Simulation summary

According to r2SCAN+U, Mg3VO4 (No. 13) (T = 300 K) has a lattice thermal conductivity κ_L of an individual 100 nm crystallite along the a axis of 14 W/m·K, a single-grain lattice thermal conductivity κ_l (b axis, 100 nm grain) of 13 W/m·K and a c-axis lattice thermal conductivity of a single 100 nm grain of 15 W/m·K.